Q: What does HSE06 hybrid DFT give for Sr3CaZn2 [P4/mmm]?
A: The elastic stiffness constant C33 is 33.24 GPa, the elastic stiffness constant C44 is 15.41 GPa, the isotropic Poisson ratio (VRH) is 0.210, the longitudinal wave velocity of the polycrystalline aggregate is 3.414 km s⁻¹, the polycrystalline transverse sound velocity is 2.069 km s⁻¹ and the Debye temperature from elastic wave velocities is 204.7 K.